Computed values

| Crystal | Space group | System | Method | Remark | Result |
|---|---|---|---|---|---|
| Sr$_3$GaN$_3$ | P6$_3$/m, hexagonal | Ga self-interstitial (Ga$_{\mathrm{i}}$), under the most favorable growth conditions for the defect | r2SCAN with HSE06 band edges | further charges may be stable | formation energy with Fermi level at valence band top (charge +3) 0.73 eV; formation energy with Fermi level at valence band top (charge +2) 0.93 eV; formation energy with Fermi level at valence band top (charge +1) 1.34 eV; formation energy with Fermi level at valence band top (charge 0) 2.74 eV |
| Ba$_4$TiN$_4$ | P$\bar{1}$, triclinic | N-site O (ON), 2i site at (0.46, 0.18, 0.13), in equilibrium with the host's decomposition products | r2SCAN with HSE06 band edges | further charges may be stable | formation energy with Fermi level at valence band top (charge 0) 0.74 eV |